Computed values

Within PBEsol, L12-ordered Au3Cu is found to have a cell volume (Z = 1) of 62.71 Å³.
ScPdLiAl (space group I-4m2) was studied in BLYP, where its unit cell volume equals 134.2 Å³ and its number of atoms in the cell equals 8.
Within PET-OMat-S (machine-learned potential), Ta2PtAl3 (space group P63/mmc) is found to have a unit cell volume (Z = 2) of 187.0 Å³.
Within PBEsol, TaCr2B4 (space group Immm) is found to have a unit cell volume of 120.7 Å³ and a number of formula units Z of 2.
Within PET-OMat-S (machine-learned potential), BaSrBi10 (space group C2/m) (remark: doubtful: it relaxed to a cell whose proportions differ from the given one's by over 8%) is found to have a volume of the conventional unit cell of 831.5 Å³ and a number of formula units Z of 2.
CuScSn2Se5 (space group Cmc21) was studied in r²SCAN+rVV10, where its unit cell volume (Z = 4) equals 878.8 Å³.
Within r²SCAN+rVV10, ScCoSi (space group Pnma) is found to have a conventional cell volume (Z = 4) of 172.7 Å³ and a volume per atom of 14.39 Å³.
Within HSE06, CsNCO (space group R3m) is found to have a cell volume V (hexagonal axes, 12 atoms) of 331.7 Å³.
FeTaO4 (space group Cmm2) was studied in r2SCAN (remark: not the ground state), where its unit cell volume equals 402.2 Å³, its number of atoms in the cell equals 36 and its volume per atom equals 11.17 Å³.
Within PBE+D3(BJ), wurtzite CdSe (space group P63mc) is found to have a cell volume V (4 atoms) of 114.7 Å³.
Within PBEsol, WN (space group P63mc) is found to have a unit cell volume (Z = 2) of 46.27 Å³.
SbB2P3 (space group P3m1) was studied in PET-MAD-S 1.6 (machine-learned potential), where its unit-cell volume equals 96.15 Å³ and its number of atoms in the cell equals 6.
Within r²SCAN+rVV10, Se6Br2 (space group C2) is found to have a unit cell volume of 455.4 Å³ and a number of atoms in the cell of 16.
SmOsIrP2 (space group P4/nmm) was studied in r2SCAN, where its cell volume V (Z = 2) equals 163.5 Å³.
NaCdSb (space group Pnma) was studied in HSEsol, where its conventional cell volume equals 315.1 Å³, its number of atoms in the cell equals 12 and its volume per atom equals 26.26 Å³.
Pb2Si3C4Ge (space group I-4m2) was studied in PBEsol, where its cell volume V (20 atoms) equals 300.7 Å³.
Within r²SCAN+rVV10, MnVW4Se12 (space group P1) is found to have a unit cell volume of 376.4 Å³, a number of formula units Z of 1 and a volume per atom of 20.91 Å³.
K2AsOF5 (space group I4mm) was studied in LDA, where its unit-cell volume equals 253.3 Å³ and its number of formula units Z equals 2.
Within PBEsol, Sc8Se3S3 (space group C2/m) is found to have a conventional cell volume of 562.5 Å³ and a number of atoms in the cell of 28.
Within r2SCAN, KTaB2O6 (space group Cmc21) is found to have a unit cell volume of 585.6 Å³, a number of atoms in the cell of 40 and a volume per atom of 14.64 Å³.
Sn2CdHgSe4 (space group P2/m) was studied in PBEsol, where its cell volume (8 atoms) equals 198.2 Å³.
Within PBEsol, InGa5P6 (space group P3m1) is found to have a unit cell volume of 251.0 Å³ and a number of atoms in the cell of 12.
SrPbHf2Se6 (space group Amm2) was studied in MACE-MPA-0 (machine-learned potential), where its unit cell volume (Z = 2) equals 549.9 Å³.
Mo was studied in r2SCAN, where its unit cell volume (2 atoms) equals 31.27 Å³.
MoSi2 (space group C222) was studied in PBE, where its unit cell volume (30 atoms) equals 406.5 Å³.
Within LDA, AlS (space group Fm-3m) is found to have a volume of the unit cell (8 atoms) of 131.9 Å³.
Ta5Mo (space group C2/m) was studied in HISS, where its cell volume (12 atoms) equals 211.7 Å³ and its volume per atom equals 17.64 Å³.
TiTaCo2Si2 (space group P21/m) was studied in PBEsol, where its unit cell volume (12 atoms) equals 153.9 Å³ and its volume per atom equals 12.82 Å³.
Cs2BeS2 (space group Ibam) was studied in HSEsol, where its cell volume equals 570.6 Å³ and its number of atoms in the cell equals 20.
Within PBE, Nb13Sb3 (space group Fm-3) is found to have a volume of the conventional unit cell of 1189 Å³ and a number of atoms in the cell of 64.
Within AM05, Cu4SnGeS6 (space group Cm) is found to have a unit cell volume of 458.0 Å³, a number of formula units Z of 2 and a volume per atom of 19.08 Å³.
Within PET-OMat-S+D3(BJ) (machine-learned potential), InGa3Se3S (space group P3m1) is found to have a cell volume V of 199.0 Å³ and a number of atoms in the cell of 8.